Simulation summary

r2SCAN+rVV10 gives Cs2CaEuSb2 (space group P-4m2) an electric field gradient Vzz at Cs of 0.58 ×10²¹ V/m², an electric field gradient asymmetry η at the cesium nucleus of 0.66, a magnitude of the Cs quadrupole coupling constant of 0.048 MHz, a maximum cesium nuclear quadrupole resonance (NQR) frequency of 0.010 MHz, an electric field gradient Vzz at Ca of 1.72 ×10²¹ V/m² and an electric field gradient asymmetry η at the calcium nucleus of 0.00.
r2SCAN+rVV10 gives CsCrP2SeS6 (space group C2) an electric field gradient Vzz at Cs of 6.41 ×10²¹ V/m², an electric field gradient asymmetry η at the cesium nucleus of 0.80, a magnitude of the Cs quadrupole coupling constant of 0.532 MHz, a maximum cesium nuclear quadrupole resonance (NQR) frequency of 0.106 MHz, an electric field gradient Vzz at Cr of -0.43 ×10²¹ V/m² and an electric field gradient asymmetry η at the chromium nucleus of 0.38.
DFT (r2SCAN) gives Pd14AgAl (space group Amm2) an electric field gradient Vzz at Ag of 4.70 ×10²¹ V/m², an electric field gradient asymmetry η at the silver nucleus of 0.07, an electric field gradient Vzz at Al of 0.82 ×10²¹ V/m², an electric field gradient asymmetry η at the aluminum nucleus of 0.97, a magnitude of the Al quadrupole coupling constant of 2.89 MHz and a maximum aluminum nuclear quadrupole resonance (NQR) frequency of 0.768 MHz.
DFT (r2SCAN) gives UTaB4 (space group P6/mmm) an electric field gradient Vzz at Ta of 2.61 ×10²¹ V/m², an electric field gradient asymmetry η at the tantalum nucleus of 0.00, a magnitude of the Ta quadrupole coupling constant of 200 MHz, a maximum tantalum nuclear quadrupole resonance (NQR) frequency of 42.9 MHz, an electric field gradient Vzz at B of 0.10 ×10²¹ V/m² and an electric field gradient asymmetry η at the boron nucleus of 0.00.
DFT (r2SCAN) gives CrPd12Ag3 (space group P4/mmm) an electric field gradient Vzz at Cr of 1.35 ×10²¹ V/m², an electric field gradient asymmetry η at the chromium nucleus of 0.00, a magnitude of the Cr quadrupole coupling constant of 4.90 MHz and a maximum chromium nuclear quadrupole resonance (NQR) frequency of 2.45 MHz.
DFT (r2SCAN) predicts that Mn2Fe2NiIrGa2 (space group P-4m2) has an electric field gradient Vzz at Mn of 2.94 ×10²¹ V/m², an electric field gradient asymmetry η at the manganese nucleus of 0.92, a magnitude of the Mn quadrupole coupling constant of 23.5 MHz, a maximum manganese nuclear quadrupole resonance (NQR) frequency of 6.28 MHz, an electric field gradient Vzz at Ni of -1.85 ×10²¹ V/m² and an electric field gradient asymmetry η at the nickel nucleus of 0.51.
DFT (r2SCAN) gives LaMg2Pt4Al (space group R-3m) an electric field gradient Vzz at La of -6.71 ×10²¹ V/m², an electric field gradient asymmetry η at the lanthanum nucleus of 0.00, a magnitude of the La quadrupole coupling constant of 33.4 MHz, a maximum lanthanum nuclear quadrupole resonance (NQR) frequency of 7.16 MHz, an electric field gradient Vzz at Mg of 1.34 ×10²¹ V/m² and an electric field gradient asymmetry η at the magnesium nucleus of 0.00.
r2SCAN+U predicts that Li5CrF8 (space group Cmmm) has an electric field gradient Vzz at Cr of -1.11 ×10²¹ V/m², an electric field gradient asymmetry η at the chromium nucleus of 0.80, a magnitude of the Cr quadrupole coupling constant of 4.03 MHz and a maximum chromium nuclear quadrupole resonance (NQR) frequency of 2.22 MHz.
r2SCAN+rVV10 gives CaScBi2 (space group R-3m) an electric field gradient Vzz at Ca of -0.10 ×10²¹ V/m², an electric field gradient asymmetry η at the calcium nucleus of 0.00, a magnitude of the Ca quadrupole coupling constant of 0.099 MHz, a maximum calcium nuclear quadrupole resonance (NQR) frequency of 0.021 MHz, an electric field gradient Vzz at Sc of -0.11 ×10²¹ V/m² and an electric field gradient asymmetry η at the scandium nucleus of 0.00.
DFT (r2SCAN) gives CaIn3 (space group I4/mmm) an electric field gradient Vzz at Ca of 0.30 ×10²¹ V/m², an electric field gradient asymmetry η at the calcium nucleus of 0.00, a magnitude of the Ca quadrupole coupling constant of 0.295 MHz and a maximum calcium nuclear quadrupole resonance (NQR) frequency of 0.063 MHz.
DFT (r2SCAN) gives LaInGe2 (space group P42mc) an electric field gradient Vzz at La of -2.90 ×10²¹ V/m², an electric field gradient asymmetry η at the lanthanum nucleus of 0.74, a magnitude of the La quadrupole coupling constant of 14.4 MHz, a maximum lanthanum nuclear quadrupole resonance (NQR) frequency of 2.91 MHz, an electric field gradient Vzz at In of -10.6 ×10²¹ V/m² and an electric field gradient asymmetry η at the indium nucleus of 0.38.
r2SCAN+rVV10 gives C14H26Cl4Hg2N2O4P2S2 (space group P-1) an electric field gradient Vzz at N of -8.39 ×10²¹ V/m², an electric field gradient asymmetry η at the nitrogen nucleus of 0.32, a magnitude of the N quadrupole coupling constant of 4.15 MHz, a maximum nitrogen nuclear quadrupole resonance (NQR) frequency of 3.44 MHz, an electric field gradient Vzz at P of -2.16 ×10²¹ V/m² and an electric field gradient asymmetry η at the phosphorus nucleus of 0.38.
DFT (r2SCAN) gives KTeOF3 (space group P21) an electric field gradient Vzz at O of 11.3 ×10²¹ V/m², an electric field gradient asymmetry η at the oxygen nucleus of 0.30, a magnitude of the O quadrupole coupling constant of 6.97 MHz and a maximum oxygen nuclear quadrupole resonance (NQR) frequency of 2.06 MHz.
r2SCAN+U predicts that brownmillerite-type Ca2MnAlO5 has an electric field gradient Vzz at Ca of -2.04 ×10²¹ V/m², an electric field gradient asymmetry η at the calcium nucleus of 0.97, a magnitude of the Ca quadrupole coupling constant of 2.02 MHz, a maximum calcium nuclear quadrupole resonance (NQR) frequency of 0.388 MHz, an electric field gradient Vzz at Mn of 1.34 ×10²¹ V/m² and an electric field gradient asymmetry η at the manganese nucleus of 0.09.
r2SCAN+rVV10 predicts that RbTmS2 (space group R-3m) has an electric field gradient Vzz at Rb of -7.65 ×10²¹ V/m², an electric field gradient asymmetry η at the rubidium nucleus of 0.00, a magnitude of the Rb quadrupole coupling constant of 24.7 MHz and a maximum rubidium nuclear quadrupole resonance (NQR) frequency of 12.3 MHz.
DFT (r2SCAN) predicts that Zr2TiAs2 (space group P4/mbm) has an electric field gradient Vzz at Zr of 3.70 ×10²¹ V/m², an electric field gradient asymmetry η at the zirconium nucleus of 0.70, a magnitude of the Zr quadrupole coupling constant of 15.7 MHz, a maximum zirconium nuclear quadrupole resonance (NQR) frequency of 4.38 MHz, an electric field gradient Vzz at Ti of -3.15 ×10²¹ V/m² and an electric field gradient asymmetry η at the titanium nucleus of 0.00.